Calculated properties

RbGaSbH (space group P3m1, #156); r2SCAN+rVV10 shifted to the HSE06 gap; refractive index extrapolated to infinite wavelength: 2.79; high-frequency dielectric constant: 7.80; optical constant n at 589 nm: 3.04; optical birefringence (λ → ∞): 0.717; optical birefringence at 589 nm: 0.828; threshold energy for direct absorption of 1 per micrometer: 1.46 eV
VPt4 (space group I4/m, #87); r²SCAN; magnetic moment per atom: 0.00 Bohr magnetons per atom
Ba2AuGeSi2 (space group Fmmm, #69); r²SCAN; Drude plasma frequency: 1.24 eV; √⟨v_F²⟩: 3.32 ×10⁵ m/s; ρ·λ: 114 ×10⁻¹⁶ Ω m²; minimum plasma frequency: 0.93 eV; largest principal plasma frequency: 1.60 eV; figure of merit ρλ along the optimal transport axis: 77.1 ×10⁻¹⁶ Ω m²
Ca2Pd2Pt (space group Immm, #71); r²SCAN; reflectance at a wavelength of 450 nm: 50 %; reflectance at a wavelength of 550 nm: 44 %; reflectance at a wavelength of 633 nm: 44 %; reflectance at a wavelength of 650 nm: 45 %
Ba3CaAg4Se2Te2F4 (space group I4mm); SCAN+rVV10; volume: 22.3 Å3/atom
double perovskite Sr2ErMoO6; r2SCAN+U; vibrational Helmholtz free energy at 50 K: 55 meV atom⁻¹; vibrational Helmholtz free energy at 100 K: 53 meV atom⁻¹; vibrational Helmholtz free energy at 200 K: 41 meV atom⁻¹; vibrational Helmholtz free energy at 298 K: 20 meV atom⁻¹; vibrational Helmholtz free energy at 600 K: -81 meV atom⁻¹; vibrational Helmholtz free energy at 1000 K: -273 meV atom⁻¹
Sc2Te3 (space group Fddd, #70); r2SCAN+rVV10 shifted to the HSE06 gap; refractive index extrapolated to infinite wavelength: 3.31; high-frequency dielectric constant: 11.0; optical constant n at 589 nm: 4.63; optical birefringence (λ → ∞): 0.019; optical birefringence at 589 nm: 0.094; threshold energy for direct absorption of 1 per micrometer: 1.49 eV
rutile VO2, +0.75% biaxial strain in the (110) plane; r²SCAN; lowest q = 0 optical phonon frequency ν_opt (minus sign if imaginary): -309.6 cm⁻¹
La8Co4In (space group C2/m, #12); r²SCAN; saturation magnetic polarisation J_s: 0.018 T; Fermi-level spin polarization: -3 %
LaScSe3 (space group Pnma, #62); r2SCAN+rVV10; m*_DOS (electrons): 0.56 m0; effective density of states in the conduction band at 300 K: 1e+19 per cm³; gap to the next-higher conduction band: 0.35 eV; effective mass of a hole (m*_h): 0.50 m0; DOS effective mass m*_DOS (holes): 0.56 m0; effective density of states at the valence band edge at 300 K: 1.1e+19 per cm³
Ta2VC2 (space group R-3m, #166); r²SCAN; G: 172 GPa; modulus of elasticity: 427 GPa
Rb2Zn3Se4 (space group Ibam); r2SCAN+rVV10 shifted to the HSE06 gap; n_a(589 nm): 2.37; index of refraction along b at a wavelength of 589 nm: 2.37; index of refraction along c at a wavelength of 589 nm: 2.31
SrAu2GaGe (space group P4/nmm, #129); r²SCAN; DOS(E_F) (with SOC): 0.41 per eV per atom
Nd2Fe2O3Se2 (space group I4/mmm); r²SCAN; Néel temperature T_N with the 4f magnetic moments neglected: 98 K; T_MF (4f moments excluded): 259 K; θ_CW without 4f moments: -75 K; bandwidth of spin-wave excitations: 47 meV; speed of the fastest magnons: 12 km s⁻¹
NaTl (space group Cmcm, #63); r²SCAN; imaginary part of the interband dielectric function at 3 eV: 4.8; imaginary part of the interband dielectric function at 5 eV: 2.1
Ta2ZnAl (space group I4/mmm, #139); SCAN; volume: 15.9 Å3/atom
Rb2Hg2SnTe4 (space group C2/m, #12), point defect H_i, in the growth that favours it most; r2SCAN+rVV10 with HSE06 band edges; E_form (E_F at midgap): 1.30 eV
SrPr2Sc2O7 (space group I4/mmm); r²SCAN (remark: 4f levels left out); band gap pressure coefficient: 6.4 meV/GPa; calculated V(dE_g/dV): -0.96 eV; calculated logarithmic volume derivative of the minimum direct bandgap: 0.47 eV; bulk modulus under hydrostatic loading: 151 GPa
K3GaS3 (space group P2_1/c, #14); r²SCAN; high-frequency dielectric constant: 3.29; lowest optical phonon frequency at Γ: 50 cm⁻¹; highest optical phonon frequency for q → 0 including the nonanalytic term: 381 cm⁻¹; mean wavenumber of the polar vibrational modes: 97 cm⁻¹
Ga4Al2P3As3 (space group Pm), neutral Ga-on-Al antisite (site 2 of 2), 24-atom cell; r²SCAN; mean radial displacement of the defect's first coordination shell (positive outward): 0.002 angstrom; largest displacement magnitude among host-lattice atoms: 0.008 angstrom
Mg3ZnSe4 (space group P-43m), electrons; r2SCAN + SOC; S (300 K, doping 1e+18 cm⁻³): -289 uV/K; S (300 K, doping 1e+19 cm⁻³): -117 uV/K; S (300 K, doping 1e+20 cm⁻³): -31 uV/K
Sc4RhCu2In (space group R-3m, #166); r²SCAN; Re ε_r at 633 nm wavelength: -0.20; imaginary part of the dielectric function at 633 nm: 12
Rb2KInF6 (space group I4/m); r²SCAN; electron effective mass in the ab plane: 0.58 m0; m_e* along c: 0.59 m0
PbYIO6 (space group P-31c); r²SCAN; C11: 192 GPa; C12: 107 GPa; C13: 55.6 GPa; C33: 77.0 GPa; C44: 38.1 GPa; C15: 10.9 GPa
HfO2, Si migration by the interstitial mechanism, monoclinic, charge +4; RPA+ on HSE06's orbitals (remark: this method missed its lab check); migration energy barrier E_m within the (1 0 0) plane: 2.58 eV
Ca3B2S6 (space group C2/c, #15), holes; HSE06 + SOC; S (900 K, doping 1e+18 cm⁻³): 728 uV/K; S (900 K, doping 1e+19 cm⁻³): 530 uV/K; S (900 K, doping 1e+20 cm⁻³): 331 uV/K; S (900 K, doping 1e+21 cm⁻³): 134 uV/K
CuIn3P2Te2 (space group P-4m2, #115); r2SCAN+rVV10 with HSE06 band edges; p-type pinning level above the valence band edge: 0.02 eV; n-type Fermi-level limit below the conduction band edge: 0.11 eV
Li2HfO3 (space group C2/c, #15); r2SCAN with HSE06 band edges; p-type pinning level above the valence band edge: 1.68 eV; n-type Fermi-level limit below the conduction band edge: 0.59 eV
2H-LiTaSe2, carriers: holes; PBEsol, with HSE06's band energies; mobility of holes along the most favourable axis, computed using full matrix elements: 250 cm² V⁻¹ s⁻¹; μ_h ⊥ c (tetragonal, trigonal or hexagonal): 250 cm² V⁻¹ s⁻¹; hole mobility parallel to the c axis of a uniaxial crystal: 190 cm² V⁻¹ s⁻¹; product of the hole mobility and the 3/2 power of the relative DOS effective mass: 110 cm² V⁻¹ s⁻¹; τ_m (holes): 84 fs; p-type Seebeck coefficient magnitude predicted by that model for 10¹⁸ carriers/cm³: 380 uV/K
CsAuBr2 (space group R-3m, #166); r2SCAN+rVV10; heat of formation: -0.96 eV/atom
chalcopyrite AgGaSe2 (space group I-42d), +1.6% uniaxial strain along [110]; r²SCAN; E(ε) − E(0): 1.026 meV atom⁻¹; axial stress under uniaxial loading (tensile positive): 0.825 GPa
Ba2ZnGa3Al4 (space group P-4m2, #115); r²SCAN; ⟨ε_2^inter⟩ (800–2500 nm): 29